DFT results

According to r2SCAN+rVV10, SnAl2MgSb4 (I-4) (temperature: 300) has a κ_L along the highest-κ direction at 300 K (r2SCAN, BTE) of 15.56 W/m-K, a r2SCAN-BTE orientationally averaged lattice thermal conductivity at 300 K in the isotopically pure limit of 14.94 W/m-K, a Γ_4ph/Γ_total of heat-carrying phonons at 300 K (r2SCAN, BTE) of 13.7 %, a MFP below which phonons contribute 50% of κ_lat at 300 K (r²SCAN, BTE) of 439.9 nm, an a-axis lattice thermal conductivity at 300 K (r2SCAN, phonon BTE) of 15.56 W/m-K and a r2SCAN lattice thermal conductivity κ_L in the b direction at 300 K from the phonon Boltzmann equation of 15.56 W/m-K.
According to HSE, C12H36Br2P4Tc (I-42m) has a largest local spin magnetic moment μ_spin of 0.864 Bohr magnetons.
At the HSEsol level, SnBa2CsS4Cl (P2_1/c) shows a computed energy band gap of 3.77 eV. In experiments on SnBa2CsS4Cl (α, monoclinic), the band gap is 2.6 eV.
According to r²SCAN, Ga3Y4Si (Pmm2) has a shear modulus of 54 GPa and a Young modulus of 131 GPa.
According to r²SCAN, a (01-12)-oriented ZrBa4O6 surface (R-3c) (half a plane of Ba termination above O) has an average surface energy of the two slab faces of 0.80 J/m^2 and a directionally averaged mean tensile surface stress f of 0.8 N/m.
At the SevenNet-0 (machine-learned potential) level, Ag3PdCu2Sn2 (Amm2) (remark: without LO-TO splitting) shows a highest optical phonon frequency at Γ of 168 cm-1.
According to GGA-PBEsol, LiAl3Si6 (Pmma) has an enthalpy of formation of 0.02 eV per atom.
At the r2SCAN+rVV10 level, P4S6 (tetraphosphorus hexasulfide) (P2_1/m) shows an elastic modulus c46 of 3.3 GPa.
At the r²SCAN level, Pd2Sc2Ge (C2/c) shows a ⟨q_Bader⟩(Sc) of 1.59 e, a ⟨q_Bader⟩(Pd) of -1.08 e and a ⟨q_Bader⟩(Ge) of -1.02 e.
At the r2SCAN+rVV10 level, C12H16N2O5 (P-1) shows an effective electron mass along a direction 18° from [010] of 1.8 m_e and a m_e* at 18° from the (100) plane normal of 2.6 m_e.
According to r²SCAN, CdPbSnS3 (Pmn21) has a conduction-band effective mass of 0.36 m_e.
At the r²SCAN level, β-Ga2Se3 (Cc) (at 300 K) shows a Λ_median of heat-carrying phonons of 81 nm, a v_median of heat-carrying phonons of 1.9 km/s and a median phonon lifetime (heat-carrying modes) of 39 ps.
At the r²SCAN level, La2Ge (P-62m) shows a relative change in magnetic moment per unit volumetric strain, (dM/M)/(dV/V) of 0.66 and a bulk modulus of 48.0 GPa.
According to r2SCAN+rVV10 with HSE06 band edges, V(110)/Sc2O3(110) has an electron barrier height of 1.40 eV.
According to r²SCAN, CoZrSc2 (Pnma) has a closest Zr–Co contact distance of 2.41 Å and a closest Sc–Co contact distance of 2.57 Å.
According to r2SCAN+U, Sn2CrSr3O9 (C2/m) has a conduction-band effective mass of 3.20 m_e.
At the r²SCAN level, a (111)-oriented inverse perovskite InTb3N surface (Tb3In termination above N) shows an E_vac − E_F of 3.57 eV.
At the HSE level, MoVGaO6 (P4_2nm) shows a computed smallest direct band-gap energy E_g,dir of 1.83 eV.
According to HSE06+SOC, p-type transport in Li3BO3 (lithium orthoborate) (P2_1/c) has a thermoelectric power (TEP) at 600 K with doping of 1e+18 per cubic centimetre of 773 uV/K, a thermoelectric power (TEP) at 600 K with doping of 1e+19 per cubic centimetre of 574 uV/K, a thermoelectric power (TEP) at 600 K with doping of 1e+20 per cubic centimetre of 376 uV/K and a thermoelectric power (TEP) at 600 K with doping of 1e+21 per cubic centimetre of 182 uV/K.
At the GW (G₀W₀@HSE06) level, Li2KF3 (I4/mmm) shows a computed energy band gap of 11.92 eV.
According to r²SCAN, NbYbSr2O6 (P2_1/c) has a magnitude of the Nb quadrupole coupling constant of 10.1 MHz and a highest-frequency Nb NQR line of 1.59 MHz.
According to r2SCAN+rVV10, C12H12CdN4O5S (P-1) has an E above hull of 203 meV atom⁻¹, an energy of cohesion of 4.89 eV per atom and a mass density of 1.94 g cm⁻³.
At the r²SCAN level, BeAg2SnSe4 (I-4) shows an atomic volume of 24.5 Å³/atom.
At the r2SCAN0 level, wurtzite zinc polonide shows a computed minimum direct band gap of 1.455 eV.
At the r²SCAN level, Ni15Mg2La2 (R-3m) shows a Fermi-level density of states of 0.82 per eV per atom.
At the r2SCAN+rVV10 with HSE06 band edges level, N on Te's site in BiGaTe (Cm) (site 2a at 0.25 0 0.68, in the growth that favours it most) shows a formation energy with the Fermi level at midgap of 1.98 eV.
According to r²SCAN, CuAu2As (P4/mmm) has an electronic DOS in a window of about ±0.2 eV centered on the Fermi energy of 0.312 states/eV per atom.
At the r2SCAN+rVV10 level, SmBi (samarium bismuthide) (Fm-3m) shows an imaginary dielectric function ε_2 (interband only) at 3 eV of 13 and an imaginary dielectric function ε_2 (interband only) at 5 eV of 9.0.
According to r2SCAN+rVV10, CuLa2KS4 (Cmcm) has a magnitude of the La quadrupole coupling constant of 7.57 MHz, a highest-frequency La NQR line of 1.62 MHz, a Cu-site V_zz of -1.31 ×10²¹ V/m², a quadrupole asymmetry parameter for copper of 0.62, a magnitude of the Cu quadrupole coupling constant of 6.96 MHz and a highest-frequency Cu NQR line of 3.70 MHz.
At the PBEsol+SOC level, CaPt3P (P4/nmm) shows a high-energy cut-off of the phonon spectrum of 59 meV.
At the r²SCAN level, Mo2V5 (C2/m) shows a bulk resistivity times mean free path along the axis where the product is largest of 8.10 ×10⁻¹⁶ Ω m².
According to r²SCAN, Ti3HfSb2 (Pmc2_1) has a computed energy band gap of 0.00 eV.